At the HSE06 hybrid DFT level, orthorhombic Cs$_{3}$Pb$_{4}$CuF$_{12}$ in Immm shows a unit cell volume (40 atoms) of 842.8 Å³.
At the DFT (PBEsol) level, tetragonal K$_{2}$CuBrCl$_{6}$ in I4/mmm shows a unit cell volume of 549.1 Å³ and a number of formula units Z of 2.
At the r2SCAN meta-GGA level, Ti3AlN in C2/m shows a conventional cell volume (Z = 4) of 278.8 Å³ and a volume per atom of 13.94 Å³.
According to SevenNet-l3i5 (machine-learned potential), triclinic Rb$_{4}$AlIn$_{2}$GaAs$_{4}$O$_{2}$ in P1 has a cell volume V of 388.8 Å³ and a number of formula units Z of 1.
At the r2SCAN meta-GGA level, cubic Cu$_{2}$TiAl in Fm$\bar{3}$m shows a unit cell volume of 213.9 Å³, a number of atoms in the cell of 16 and a volume per atom of 13.37 Å³.
According to r2SCAN meta-GGA, tetragonal Zr$_{6}$Pd$_{2}$Hg in I4/mmm has a unit cell volume of 374.4 Å³ and a number of atoms in the cell of 18.
According to DFT (PBE), trigonal CsAu$_{3}$Sn$_{4}$ in P$\bar{3}$m1 has a cell volume V of 236.2 Å³ and a number of atoms in the cell of 8.
According to r2SCAN meta-GGA, cubic strontium fluoride in Fm$\bar{3}$m has a conventional cell volume of 194.8 Å³, a number of formula units Z of 4 and a volume per atom of 16.23 Å³.
At the r2SCAN meta-GGA level, orthorhombic Ba$_{7}$SiN$_{6}$ in Pbcn shows a volume of the unit cell of 1206 Å³ and a number of formula units Z of 4.
According to PET-MAD-S 1.6 (machine-learned potential), monoclinic Ca$_{2}$PtAu in P2$_{1}$/m has a volume of the unit cell of 192.1 Å³ and a number of atoms in the cell of 8.
According to MS-B86bl, tetragonal MgCdSSe in P4/mmm has a unit cell volume of 83.77 Å³ and a number of atoms in the cell of 4.
At the MACE-MPA-0 (machine-learned potential) level, SnGeO4 in P2/c shows a conventional cell volume of 130.5 Å³ and a number of atoms in the cell of 12.
At the HSEsol+SOC level, tetragonal W$_{5}$Mo$_{3}$ in P4/mmm shows a conventional cell volume of 123.4 Å³ and a number of formula units Z of 1.
According to SevenNet-l3i5 (machine-learned potential), hexagonal Ti$_{2}$AgPtGa$_{2}$ in P$\bar{6}$m2 has a volume of the conventional unit cell of 95.72 Å³ and a number of formula units Z of 1.
At the r²SCAN+D3(BJ) level, tetragonal BaCuSeF in P4/nmm shows a unit cell volume (8 atoms) of 160.3 Å³ and a volume per atom of 20.03 Å³.
At the DFT (PBEsol) level, VCr in Pm-3m shows a conventional cell volume (Z = 1) of 23.83 Å³ and a volume per atom of 11.91 Å³.